Ho2RhGe2 (C2/m); r2SCAN meta-GGA; reflectance (450 nm) 43 %; reflectance (550 nm) 43 %; reflectance (633 nm) 47 %; reflectance (650 nm) 47 %
Ba2AuGaTe5 (Cmc21); r2SCAN+rVV10; states at the Fermi level per eV per atom of its element (Ba 5d) 0.058; states at the Fermi level per eV per atom of its element (Au 5d) 0.13; states at the Fermi level per eV per atom of its element (Ga 4s) 0.038; states at the Fermi level per eV per atom of its element (Ga 4p) 0.023; states at the Fermi level per eV per atom of its element (Te 5s) 0.008; states at the Fermi level per eV per atom of its element (Te 5p) 0.16
Pd2RhY2LaGe3 (Amm2, #38); r2SCAN meta-GGA; reflectance at 589 nm 50.09 %; refractive index at 589 nm 3.702; extinction coefficient at 589 nm 2.749; refractive index at 193 nm 1.417; extinction coefficient at 193 nm 2.352
Ag2ZrCs2Po4 (C222, #21); r2SCAN+rVV10 shifted to the HSE06 gap; refractive index at 589 nm (along a) 3.16; refractive index at 589 nm (along b) 3.22; refractive index at 589 nm (along c) 3.09